First-principles data

At the HSE level, SrZrAsPO₈ (space group No. 8) (remark: doubtful: it includes the strain energy of another functional's geometry) shows an alloy formation enthalpy from the C2/m parent compounds SrZrP₂O₈ and SrZrAs₂O₈ of 4.660 meV atom⁻¹.